C₇H₆O₂S₅ (P2₁, no. 4) was studied in r²SCAN+rVV10 shifted to the HSE06 gap, where its refractive index at 589 nm (at 35° from c) equals 2.08, its refractive index at 589 nm (along b) equals 2.15 and its refractive index at 589 nm (at 37° from a) equals 2.22.